With r2SCAN, we obtain for RuAu (space group P-3m1) a room-temperature resistivity of 16.1 micro-ohm cm.

When YGe (Cmcm) is measured, the resistivity is 79 μΩ cm (298 K). Calculations on CrB-type YGe with r2SCAN yield a room-temperature resistivity of 28.0 micro-ohm cm.

With PBEsol, we obtain for Ag5Se (space group P-62m) a room-temperature resistivity of 19.7 micro-ohm cm.

With PBEsol + SOC, we obtain for Li2IrIn (space group F-43m) a room-temperature resistivity of 9.3 micro-ohm cm.

With r2SCAN, we obtain for TiRu6Rh (space group Fm-3m) a room-temperature resistivity of 13.3 micro-ohm cm.

With r2SCAN, we obtain for Er3Ni6Ga2 (space group Im-3m) a room-temperature resistivity of 88.0 micro-ohm cm.

Calculations on Ca2Ga3Ge (space group Cm) with r2SCAN yield a room-temperature resistivity of 62.7 micro-ohm cm.

With PBEsol, we obtain for W2Ru3Ag3 (space group Amm2) a room-temperature resistivity of 51.3 micro-ohm cm.

Calculations on Mo6IrCu (space group P4/mmm) with PBEsol yield a room-temperature resistivity of 16.7 micro-ohm cm.

With r2SCAN, we obtain for YRhZn (space group Pnma) a room-temperature resistivity of 30.0 micro-ohm cm.

With PBEsol, we obtain for TaHfMo2P4 (space group Amm2) (constrained to the TaNbMo2P4 lattice) a room-temperature resistivity of 25.4 micro-ohm cm.

Calculations on Y3InN (space group Pm-3m) with PBEsol yield a room-temperature resistivity of 22.7 micro-ohm cm.

With r2SCAN, we obtain for Sr3Pd7B2 (space group R-3m) a room-temperature resistivity of 22.0 micro-ohm cm.

Calculations on Zr2Nb2Zn (space group I4/mmm) with r2SCAN yield a room-temperature resistivity of 47.6 micro-ohm cm.

With r2SCAN, we obtain for Sc2AsS (space group R-3m) a room-temperature resistivity of 19.0 micro-ohm cm.

With PBEsol, we obtain for TiTaZrAl5 (space group P4/mmm) a room-temperature resistivity of 17.5 micro-ohm cm.

With r2SCAN, we obtain for ordered RhIn0.2Al0.8 (space group P4/mmm) a room-temperature resistivity of 6.5 micro-ohm cm.

Calculations on PrCuIn (space group P-62m) with r2SCAN yield a room-temperature resistivity of 67.0 micro-ohm cm.

Calculations on LaAu2Si2 (space group I4/mmm) with PBEsol + SOC yield a room-temperature resistivity of 18.0 micro-ohm cm.

With r2SCAN, we obtain for NbTiMo4 (space group Cmmm) a room-temperature resistivity of 6.6 micro-ohm cm.

With r2SCAN, we obtain for Ta3W (space group Immm) a room-temperature resistivity of 12.0 micro-ohm cm.

With PBEsol, we obtain for Ca2Si3 (space group Immm) a room-temperature resistivity of 21.6 micro-ohm cm.

With PBEsol + SOC, we obtain for PtSbSe (space group P213) a room-temperature resistivity of 48.0 micro-ohm cm.

Calculations on WPd2Ag (space group P4/mmm) with r2SCAN yield a room-temperature resistivity of 11.0 micro-ohm cm.

Calculations on PtRh2 (space group P-3m1) (constrained to the PtPd2 lattice) with PBEsol yield a room-temperature resistivity of 8.5 micro-ohm cm.

Calculations on TiP4 (space group C2/m) (constrained to the VP4 lattice) with r2SCAN yield a room-temperature resistivity of 22.5 micro-ohm cm.

With r2SCAN, we obtain for WPt5 (space group R32) a room-temperature resistivity of 44.7 micro-ohm cm.

With r2SCAN, we obtain for ZrIn2Al (space group I4/mmm) (constrained to the ZrIn2Ga lattice) a room-temperature resistivity of 10.9 micro-ohm cm.

Calculations on BaSi (barium monosilicide) (space group Pnma) with r2SCAN (remark: doubtful) yield a room-temperature resistivity of 67.4 micro-ohm cm.

Calculations on TiAl3-type HfGa3 with r2SCAN yield a room-temperature resistivity of 12.0 micro-ohm cm.

Calculations on LaNiAl (space group C2/m) with r2SCAN yield a room-temperature resistivity of 42.9 micro-ohm cm.

With PBEsol + SOC, we obtain for ThSe (thorium monoselenide) (space group Fm-3m) a room-temperature resistivity of 14.0 micro-ohm cm.